DFT (PBEsol) predicts that Fe2OSe (R-3m) has a cell volume (hexagonal axes, 12 atoms) of 148.2 Å³.
SCAN+rVV10 gives In5AlP3Sb3 (P3m1) a cell volume (Z = 1) of 344.6 Å³ and a volume per atom of 28.72 Å³.
MACE-MPA-0 (machine-learned potential) predicts that Ni2Pd2SiGe3 (Pm) has a cell volume of 116.8 Å³ and a number of formula units Z of 1.
PBEsol+U predicts that NiUBa2O6 (Fm-3m) has a cell volume (40 atoms) of 563.8 Å³.